First-principles data

Within DFT-r2SCAN, Mn2ZrS4 in P4_122 is found to have a 50 K vibrational entropy of 21.0 J/(mol K), a 100 K vibrational entropy of 67.9 J/(mol K), a 200 K vibrational entropy of 153.3 J/(mol K), a 298 K vibrational entropy of 214.9 J/(mol K), a 600 K vibrational entropy of 331.1 J/(mol K) and a 1000 K vibrational entropy of 419.3 J/(mol K).

Within PBEsol+DMFT, Ti5CN4 in P-6m2 is found to have a Sommerfeld constant of 27.42 mJ/(mol K²).

Within DFT-r2SCAN, Cu7Au in Fm-3m is found to have an energy above the ground-state hull of 25 meV per atom, a cohesive energy of 3.83 eV per atom, a density of states at the Fermi level of 0.28 per eV per atom, a Sommerfeld constant without mass enhancement of 5.28 mJ/(mol K²), a D_calc of 10.81 g/cm³ and a formation energy with SOC of -0.004 eV per atom.

Within DFT-r2SCAN, YNi4Zn2 in I4/mmm is found to have an energy above the ground-state hull of 100 meV per atom, a cohesive energy of 3.93 eV per atom, a density of states at the Fermi level of 0.66 per eV per atom, a Sommerfeld constant without mass enhancement of 10.85 mJ/(mol K²) and a D_calc of 8.01 g/cm³.